DFT-r2SCAN run on orthorhombic DyMnCu4P3 [Pnma] finished: formation energy = -0.61 eV/atom
DFT-r2SCAN run on monoclinic Mg2GaAs [Cm] finished: calculated band gap = 0.00 eV